Simulation summary

[r2SCAN+rVV10] Sr₂SnSe₄ (space group Ama2, #40): net moment per formula unit = 0.00 μB
[DFT-HSE06] Fe₇Ni₃ (space group C2/m, #12): net moment per formula unit = 22.45 μB
[HISS] C₄H₁₄Br₂CoN₂O₆ (space group P2₁/c, #14) (remark: another spin order may be lower): net moment per formula unit = 3.00 μB
[DFT-PBE] Sr2AgAuGe2 (space group P-6m2): net moment per formula unit = 0.53 μB
[BEEF-vdW] Na₃La₂Th (space group P-3m1, #164): net moment per formula unit = 0.00 μB
[DFT-PBE] cubic MnZrF₆: net moment per formula unit = 0.00 μB
[DFT-r2SCAN] CsCl-type CoSi (space group Pm-3m): net moment per formula unit = 0.9 μB
[r2SCAN+D4] V₂O₅ (space group Cc, #9): net moment per formula unit = 0.00 μB
[DFT (LDA)] SrCaVO₄ (space group I4mm, #107) (remark: other calculations of this phase find no net moment): net moment per formula unit = 0.79 μB
[r2SCAN+rVV10] MoO₂Br₂ (space group Cc, #9): net moment per formula unit = 0.00 μB
[DFT-r2SCAN] Zr₃₅Ti₃₆IrAl₃₆ (space group R-3m, #166): net moment per formula unit = 0.00 μB
[r2SCAN+U] BaDy₂NiO₅ (space group Immm, #71) (remark: 4f moments left out): net moment per formula unit = 0.00 μB